DFT results

zinc-blende ZnSe (space group F-43m), Cl on Se's site next to a vacancy of Se / DFT-HSE06 (remark: the host may rearrange around Cl_Se–v_Se(+1)) / transition level (3+/+) above E$_{v}$ 0.91 eV / transition level (3+/+) below E$_{c}$ 1.50 eV
Ca$_{2}$MgAs$_{2}$ (space group Cmc2$_{1}$, #36), magnesium self-interstitial / r²SCAN+rVV10 with HSE06 band edges (remark: further charges may be stable) / double donor level (2+/+) above E$_{v}$ 1.81 eV / double donor level (2+/+) below E$_{c}$ 0.09 eV / donor level (+/0) above E$_{v}$ 1.87 eV / donor ionization energy (+/0) 0.02 eV
MgSiAsP (space group Cc, #9), arsenic monovacancy / DD-RSH-CAM / triple donor level (3+/2+) above E$_{v}$ 0.34 eV / triple donor level (3+/2+) below E$_{c}$ 1.67 eV / double donor level (2+/+) above E$_{v}$ 0.43 eV / double donor level (2+/+) below E$_{c}$ 1.58 eV / donor level (+/0) above E$_{v}$ 1.01 eV / donor ionization energy (+/0) 1.00 eV
hafnon (hafnium silicate), silicon monovacancy / PBE0 (remark: v_Si(+2) can rearrange into a lower defect; the host may rearrange around v_Si(+2); v_Si(0) can rearrange into a lower defect; v_Si can rearrange into a lower defect) / transition level (2+/0) above E$_{v}$ 0.68 eV
Ga2TeSe2 (space group I41md), Se vacancy / DD-RSH-CAM / transition level (2+/0) above E$_{v}$ 0.70 eV / transition level (2+/0) below E$_{c}$ 2.25 eV / acceptor ionization energy (0/-) 2.08 eV / acceptor level (0/-) below E$_{c}$ 0.87 eV / double acceptor level (-/2-) above E$_{v}$ 2.11 eV / double acceptor level (-/2-) below E$_{c}$ 0.84 eV
La3CuSnSe7 (space group #173), N atom occupying a Se lattice site, site 2b at 1/3 2/3 0.19 / DD-RSH-CAM (remark: further charges may be stable) / acceptor ionization energy (0/-) 0.97 eV / acceptor level (0/-) below E$_{c}$ 1.46 eV
YPtSb (space group F-43m), N on Sb's site / r²SCAN with HSE06 band edges / acceptor ionization energy (0/-) 0.18 eV / acceptor level (0/-) below E$_{c}$ 0.61 eV
IGZO (space group P2/m, #10), tin replacing indium neighboring a gallium monovacancy, an ordered alloy / PBE0 (remark: Sn_In–v_Ga(+2) can rearrange into a lower defect; the host may rearrange around Sn_In–v_Ga(+2); the host may rearrange around Sn_In–v_Ga(+1)) / double donor level (2+/+) above E$_{v}$ 0.81 eV
2H-molybdenum diselenide, nitrogen replacing selenium / r²SCAN+rVV10 with HSE06 band edges / acceptor ionization energy (0/-) 0.27 eV / acceptor level (0/-) below E$_{c}$ 1.12 eV
KDyS2 (space group R-3m), interstitial Dy / DFT-HSE06 (remark: 4f levels left out) / double donor level (2+/+) above E$_{v}$ 2.67 eV / double donor level (2+/+) below E$_{c}$ 0.54 eV
chalcopyrite AgInSe2 (space group I-42d), Se on In's site / r²SCAN+rVV10 with HSE06 band edges / donor level (+/0) above E$_{v}$ 0.39 eV / donor ionization energy (+/0) 0.55 eV / acceptor ionization energy (0/-) 0.71 eV / acceptor level (0/-) below E$_{c}$ 0.22 eV
orthorhombic silicon diselenide, nitrogen replacing selenium / r²SCAN+rVV10 with HSE06 band edges (remark: further charges may be stable) / acceptor ionization energy (0/-) 1.04 eV / acceptor level (0/-) below E$_{c}$ 1.58 eV
ordered ZnTe$_{0.5}$Se$_{0.5}$ (space group P3m1, #156), selenium monovacancy / DD-RSH-CAM / transition level (2+/0) above E$_{v}$ 0.77 eV / transition level (2+/0) below E$_{c}$ 1.19 eV
defect chalcopyrite HgAl2Se4 (space group I-4), Se on Hg's site / DD-RSH-CAM / double donor level (2+/+) above E$_{v}$ 0.42 eV / double donor level (2+/+) below E$_{c}$ 2.48 eV / donor level (+/0) above E$_{v}$ 0.95 eV / donor ionization energy (+/0) 1.95 eV / transition level (0/2-) above E$_{v}$ 2.18 eV / transition level (0/2-) below E$_{c}$ 0.72 eV
Ca$_{2}$Al$_{2}$Hf$_{2}$O$_{9}$ (space group Pbcn, #60), scandium replacing hafnium / DFT-HSE06 / acceptor ionization energy (0/-) 0.93 eV / acceptor level (0/-) below E$_{c}$ 5.91 eV
Ge$_{3}$As$_{2}$Se$_{6}$ (space group R$\bar{3}$m, #166), selenium monovacancy, site 6c at 0 0 0.19 / r²SCAN+rVV10 with HSE06 band edges (remark: further charges may be stable) / transition level (2+/0) above E$_{v}$ 0.03 eV / transition level (2+/0) below E$_{c}$ 0.54 eV
BiInTe$_{2}$ (space group R3m, #160), lead replacing bismuth / DFT-HSE06 (remark: The perfect crystal gains by a distortion that a defect or a carrier set off in another calculation, so it is probably unstable at 0 K, and these numbers are for the undistorted form) / acceptor ionization energy (0/-) 0.00 eV / acceptor level (0/-) below E$_{c}$ 0.15 eV
Sr$_{4}$Nb$_{2}$O$_{9}$ (space group P6$_{3}$/m, #176), strontium self-interstitial / DFT-HSE06 (remark: further charges may be stable) / double donor level (2+/+) above E$_{v}$ 3.58 eV / double donor level (2+/+) below E$_{c}$ 1.84 eV / donor level (+/0) above E$_{v}$ 3.75 eV / donor ionization energy (+/0) 1.67 eV
Zn$_{3}$BeTe$_{4}$ (space group I$\bar{4}$2m, #121), tellurium monovacancy / r²SCAN+rVV10 with HSE06 band edges (remark: further charges may be stable) / transition level (2+/0) above E$_{v}$ 0.77 eV / transition level (2+/0) below E$_{c}$ 2.01 eV / transition level (0/2-) above E$_{v}$ 1.63 eV / transition level (0/2-) below E$_{c}$ 1.15 eV
Ca$_{5}$Si$_{2}$N$_{6}$ (space group C2/m, #12), nitrogen monovacancy, site 4i at 0.36 0 0.07 / DD-RSH-CAM (remark: further charges may be stable) / triple donor level (3+/2+) above E$_{v}$ 1.01 eV / triple donor level (3+/2+) below E$_{c}$ 3.36 eV / double donor level (2+/+) above E$_{v}$ 1.33 eV / double donor level (2+/+) below E$_{c}$ 3.03 eV / transition level (+/-) above E$_{v}$ 3.02 eV / transition level (+/-) below E$_{c}$ 1.34 eV
Ca2AgBiS4 (space group Fmm2), S vacancy, site 8d at 0.24 0 0.71 / DFT-HSE06 (remark: further charges may be stable) / transition level (2+/0) above E$_{v}$ 0.67 eV / transition level (2+/0) below E$_{c}$ 0.64 eV
sodium zinc phosphate (space group P2$_{1}$/c, #14), aluminum replacing zinc / DD-RSH-CAM / transition level (+/-) above E$_{v}$ 8.03 eV / transition level (+/-) below E$_{c}$ 0.98 eV
Au$_{3}$NbTe$_{4}$ (space group P$\bar{4}$3m, #215), titanium replacing niobium / DFT-HSE06 / acceptor ionization energy (0/-) 0.05 eV / acceptor level (0/-) below E$_{c}$ 1.52 eV
Cd$_{3}$BeTe$_{4}$ (space group I$\bar{4}$2m, #121), interstitial hydrogen / r²SCAN+rVV10 with HSE06 band edges / transition level (+/-) above E$_{v}$ 0.84 eV / transition level (+/-) below E$_{c}$ 1.23 eV
PZT 50/50 (space group R3m, #160), fluorine replacing oxygen, site 9b at 0.17 0.83 0.29 / r²SCAN with HSE06 band edges (remark: further charges may be stable) / donor level (+/0) above E$_{v}$ 3.25 eV / donor ionization energy (+/0) 0.63 eV
rutile SnO2 (space group P42/mnm), N on O's site next to N on O's site / DFT-r2SCAN / triple donor level (3+/2+) above E$_{v}$ 0.67 eV / transition level (2+/0) above E$_{v}$ 0.97 eV / acceptor ionization energy (0/-) 1.52 eV / double acceptor level (-/2-) above E$_{v}$ 2.01 eV
sodium orthogermanate (space group P$\bar{1}$, #2), nickel replacing germanium / r²SCAN with HSE06 band edges / donor level (+/0) above E$_{v}$ 1.14 eV / donor ionization energy (+/0) 3.52 eV / acceptor ionization energy (0/-) 2.67 eV / acceptor level (0/-) below E$_{c}$ 1.98 eV
ScRhF$_{6}$ (space group R$\bar{3}$, #148), rhodium self-interstitial / r²SCAN with HSE06 band edges / acceptor ionization energy (0/-) 3.79 eV / acceptor level (0/-) below E$_{c}$ 0.53 eV
MgBe$_{2}$S$_{3}$ (space group Cc, #9), interstitial hydrogen / DD-RSH-CAM / transition level (+/-) above E$_{v}$ 2.81 eV / transition level (+/-) below E$_{c}$ 2.06 eV
Ag$_{2}$CdSiSe$_{4}$ (space group I$\bar{4}$2m, #121), selenium monovacancy / DD-RSH-CAM / transition level (2+/0) above E$_{v}$ 0.80 eV / transition level (2+/0) below E$_{c}$ 1.00 eV / acceptor ionization energy (0/-) 1.25 eV / acceptor level (0/-) below E$_{c}$ 0.55 eV
wurtzite aluminum nitride (space group P6$_{3}$mc, #186), oxygen replacing nitrogen neighboring yttrium replacing aluminum / DFT-r2SCAN / transition level (+/-) above E$_{v}$ 4.49 eV
high-temperature clinoenstatite (magnesium metasilicate), lithium replacing magnesium, site 4e at 0 0.74 0.25 / DD-RSH-CAM (remark: further charges may be stable) / acceptor ionization energy (0/-) 2.98 eV / acceptor level (0/-) below E$_{c}$ 6.10 eV